Crystal; Space group; System; Theory; Remark; Static ε_r
Ba3SiSe5; I4/mcm; -; DFT-r2SCAN; -; 16.6
Na2Ca3Ta2O9; R32; -; DFT-r2SCAN; -; 12.4
Na7SbO6; R3; -; r²SCANh; -; 8.1
GaNbO4; F-43m; uniaxially strained by +0.75% along [110]; N12; -; 4.4
KIrS2; P3m1; -; DFT-PBEsol; doubtful; 10.5
Na2MgZrSeS3; Pm; -; DFT-PBEsol; doubtful; 27.7
CuAuSeS3; P21/m; -; DFT-r2SCAN; -; 13.3
KLiTe; P63/mmc; -; DFT-PBEsol; -; 8.5
Ba3Al10TiO20; C2/m; -; DFT-r2SCAN; -; 11.5
K3F2Br; Immm; uniaxially strained by +3% along [100]; DFT-PBEsol; -; 6.2
β-Li3PO4; Pmn21; -; DFT-r2SCAN; -; 5.3
CaHfF6; Fm-3m; -; DFT-r2SCAN; -; 5.2